First-principles data

ZnY3C (Pnma, orthorhombic); DFT (r2SCAN); absorption cross section per particle volume (C_abs/V) for a small sphere immersed in water, 400 to 700 nm: 18 μm²/μm³; absorption cross section per particle volume (C_abs/V) for a small sphere immersed in water, 700 to 1350 nm: 5.8 μm²/μm³
Mo13CaP9 (P-6m2, hexagonal); DFT (r2SCAN); absorption cross section per particle volume (C_abs/V) for a small sphere immersed in water, 400 to 700 nm: 12 μm²/μm³; absorption cross section per particle volume (C_abs/V) for a small sphere immersed in water, 700 to 1350 nm: 4.3 μm²/μm³
GaAg2Mg2 (Cmc2_1, orthorhombic); DFT (r2SCAN); absorption cross section per particle volume (C_abs/V) for a small sphere immersed in water, 400 to 700 nm: 12 μm²/μm³; absorption cross section per particle volume (C_abs/V) for a small sphere immersed in water, 700 to 1350 nm: 2.5 μm²/μm³
D022 Ga3Hf; DFT (r2SCAN); absorption cross section per particle volume (C_abs/V) for a small sphere immersed in water, 400 to 700 nm: 6.5 μm²/μm³; absorption cross section per particle volume (C_abs/V) for a small sphere immersed in water, 700 to 1350 nm: 5.1 μm²/μm³
Tl4Hg3O2 (C2/m, monoclinic); r2SCAN+rVV10; absorption cross section per particle volume (C_abs/V) for a small sphere immersed in water, 400 to 700 nm: 13 μm²/μm³; absorption cross section per particle volume (C_abs/V) for a small sphere immersed in water, 700 to 1350 nm: 2.9 μm²/μm³
Ni2TeSe (Amm2, orthorhombic); DFT (r2SCAN); absorption cross section per particle volume (C_abs/V) for a small sphere immersed in water, 400 to 700 nm: 24 μm²/μm³; absorption cross section per particle volume (C_abs/V) for a small sphere immersed in water, 700 to 1350 nm: 5.3 μm²/μm³
GaMn2N (P6_3/mmc, hexagonal); DFT (r2SCAN); absorption cross section per particle volume (C_abs/V) for a small sphere immersed in water, 400 to 700 nm: 15 μm²/μm³; absorption cross section per particle volume (C_abs/V) for a small sphere immersed in water, 700 to 1350 nm: 5.3 μm²/μm³